First-principles data

CdHgCu4Si2Se8 (Pm)
functional: PET-OMat-S+D3(BJ) (machine-learned potential)
unit cell volume: 354.7 Å³
number of formula units Z: 1
volume per atom: 22.17 Å³

Cu2CdPbS2Se2 (Fmm2)
functional: r2SCAN
volume of the unit cell (Z = 4): 758.1 Å³

Rb2Sn2AsBi (P3m1, #156)
functional: r2SCAN
cell volume V (6 atoms): 224.8 Å³

Be2BaO3 (Fddd, #70)
functional: r2SCAN+rVV10
conventional cell volume: 630.2 Å³
number of formula units Z: 8

Mg2GeS4 (Pnma)
functional: r2SCAN+rVV10
unit cell volume: 569.5 Å³
number of atoms in the cell: 28

CuPdCoFe (Pmmm, #47)
functional: PBEsol
unit cell volume: 48.32 Å³
number of atoms in the cell: 4

TiZrSr2O6 (Fm-3m, #225)
functional: r2SCAN
unit cell volume (40 atoms): 521.4 Å³

Cd2BaN2 (P-3m1, #164)
functional: PET-OMAD-S (machine-learned potential)
cell volume: 87.49 Å³
number of formula units Z: 1

SnSrSe2 (Pmn2_1, #31)
functional: r2SCAN
conventional cell volume: 237.4 Å³
number of formula units Z: 2

In2Au3Ba (Cmcm, #63)
functional: r2SCAN
volume of the unit cell: 605.0 Å³
number of atoms in the cell: 24

Ba2Pd4Sn3Bi (P-4m2)
functional: PBEsol
conventional cell volume (Z = 1): 242.7 Å³
volume per atom: 24.27 Å³

Al2ScYO6 (P2_1/c, #14)
functional: PBEsol
unit cell volume (Z = 2): 226.2 Å³
volume per atom: 11.31 Å³

TcU3Rb2O12 (R-3m, #166)
functional: r2SCAN
unit-cell volume (hexagonal axes, Z = 3): 967.7 Å³

NiCdOS (P4/nmm, #129)
functional: MACE-MPA-0 (machine-learned potential)
unit-cell volume (Z = 2): 142.9 Å³
volume per atom: 17.86 Å³

Zr2SSe2Te (P3m1, #156)
functional: rVV10
cell volume V: 161.6 Å³
number of formula units Z: 1
volume per atom: 26.93 Å³

CdCsBr3 (P6_3/mmc, #194)
functional: PBE
unit cell volume: 374.0 Å³
number of atoms in the cell: 10
volume per atom: 37.40 Å³

Nb2ZrC3 (Immm)
functional: r2SCAN+SOC
cell volume (Z = 2): 141.5 Å³
volume per atom: 11.79 Å³

InNi4Sc (Cmmm, #65)
functional: optB86b-vdW
conventional cell volume (Z = 2): 172.4 Å³
volume per atom: 14.36 Å³

BeHgSi2As4 (I-4)
functional: HSE06
unit-cell volume: 340.6 Å³
number of formula units Z: 2
volume per atom: 21.29 Å³

Ga3ZnGe4 (Imm2, #44)
functional: PET-OMAD-S (machine-learned potential)
remark: doubtful: it relaxed to a cell whose proportions differ from the given one's by over 8%
unit-cell volume: 288.1 Å³
number of atoms in the cell: 16

AlCaSiN3 (P2_1, #4)
functional: HSE06
volume of the conventional unit cell: 139.9 Å³
number of formula units Z: 2
volume per atom: 11.66 Å³

Sr3Na3AsPSb (P-6, #174)
functional: MACE-MPA-0+D3(BJ) (machine-learned potential)
unit cell volume (Z = 1): 241.6 Å³

Sr3Ni3GeP2 (Cmc21)
functional: r2SCAN
volume of the unit cell (72 atoms): 1529 Å³

Zr4CoIrPt2Cu4Al4 (I-42m)
functional: SevenNet-0 (machine-learned potential)
unit-cell volume (Z = 2): 500.0 Å³